Computed values

At the r2SCAN and r2SCAN+rVV10 level, TlLuSe2 (space group R-3m) shows an electronic permittivity of 7.57, an ionic permittivity of 13.7, a refractive index of 2.75, a birefringence of 0.155, a reflectance below the gap of 0.218 and an electronic polarisability of 18.0 Å³ per formula unit.
According to r2SCAN shifted to the HSE06 gap, La2OSe2 (space group Ibam) has a refractive index at 589 nm (along a) of 2.64, a refractive index at 589 nm (along b) of 2.77 and a refractive index at 589 nm (along c) of 2.68.
At the r²SCAN level, In2CaGe2 (space group No. 164) shows an absorption of a small sphere in water (400 to 700 nm) of 6.8 μm²/μm³ and an absorption of a small sphere in water (700 to 1350 nm) of 1.3 μm²/μm³.
At the HSE12s level, Hf substituting for Y (next to 8 Mg and 6 Y) in SrMg5Y4 (space group P4/mmm) (1 in 16) shows a density of states within about 0.4 eV of the Fermi level of 0.821 states/eV per atom.
According to r²SCAN, Pt2LaSi2 (space group No. 129) has a permittivity at 633 nm (ε1) of -0.45 and a permittivity at 633 nm (ε2) of 13.
At the r²SCAN level, Re4W3Al4NaO27 (space group No. 7) shows a net magnetic moment of 0.0 μB/atom.
At the r2SCAN+rVV10 level, ScCe2I6 (space group No. 12) shows an energy above hull of 41 meV/atom, a cohesive energy of 3.85 eV/atom, a density of 5.17 g/cm³ and a formation energy with spin-orbit coupling of -1.426 eV/atom.
Experimentally, Cu3AsS4 (Pmn21) has a density of 4.45 g/cm³ (enargite, natural mineral). At the r²SCAN level, Cu3AsS4 (space group No. 31) shows a density of 4.52 g/cm³, an energy above competing phases of 24 meV/atom and a cohesive energy of 3.58 eV/atom.
According to r²SCAN, the (10-11) Al4AuScGe2 surface (space group No. 166) (outermost layer half a layer of Sc, subsurface Al) has a tensile surface stress averaged over directions of 0.9 N/m.
According to r²SCAN, SnSbO4 (space group No. 65) has a highest polar longitudinal frequency of 710 cm-1.
According to HSE06, BiZrZn (space group No. 129) has a volume of 23 Å³/atom.
According to r²SCAN, UErC2 (space group No. 166) (remark: 4f moments left out) has a largest atomic moment of 0.88 μB, a magnetisation of 0.00 T, a size of the spin polarisation at Fermi level of 0.00 % and a lead of parallel spins over the best other order of -6 meV per magnetic atom.